Simulation summary

At the r2SCAN+rVV10 level, P42/nmc ZrO2(001) on Im-3m Mo(100) (remark: an idealized interface; this method failed its lab check) shows an inverse interfacial capacitance density including ionic relaxation of -0.3 m²/F and an interface contribution to EOT (relaxed ions) of -0.1 Å. At the r2SCAN+rVV10 level, Pnma LaLuO3(100) on Im-3m Fe(110) (remark: an idealized interface; this method failed its lab check) shows an inverse interfacial capacitance density including ionic relaxation of -1.4 m²/F and an interface contribution to EOT (relaxed ions) of -0.5 Å. According to r2SCAN+rVV10, the rhombohedral Ga2O3 (0001)/face-centered cubic Pt (111) interface (remark: an idealized interface; this method failed its lab check) has an inverse interfacial capacitance density including ionic relaxation of -1.8 m²/F and an interface contribution to EOT (relaxed ions) of -0.6 Å. According to r2SCAN+rVV10, Pm-3m BaZrO3(100) on Fm-3m VN(100) (remark: carriers leaked into the film; it rests on a soft mode; an idealized interface; this method failed its lab check) has an inverse interfacial capacitance density including ionic relaxation of 1.0 m²/F and an interface contribution to EOT (relaxed ions) of 0.3 Å. At the r2SCAN+rVV10 level, the cubic SrF2 (111)/ML SnS2 interface (remark: an idealized interface; this method failed its lab check) shows an inverse interfacial capacitance density including ionic relaxation of 6.2 m²/F and an interface contribution to EOT (relaxed ions) of 2.1 Å. According to r2SCAN+rVV10, the rhombohedral Al2O3 (0001)/cubic Fe (111) interface (remark: an idealized interface; this method failed its lab check) has an inverse interfacial capacitance density including ionic relaxation of 0.3 m²/F and an interface contribution to EOT (relaxed ions) of 0.1 Å. According to r2SCAN+rVV10, the rhombohedral LaAlO3 (01-12)/face-centered cubic Rh (100) interface (remark: an idealized interface; this method failed its lab check) has an inverse interfacial capacitance density including ionic relaxation of 1.6 m²/F and an interface contribution to EOT (relaxed ions) of 0.5 Å. At the r2SCAN+rVV10 level, the polar orthorhombic ZrO2 (100)/tetragonal WSi2 (001) interface (remark: carriers leaked into the film; an idealized interface; this method failed its lab check) shows an inverse interfacial capacitance density including ionic relaxation of 0.3 m²/F and an interface contribution to EOT (relaxed ions) of 0.1 Å.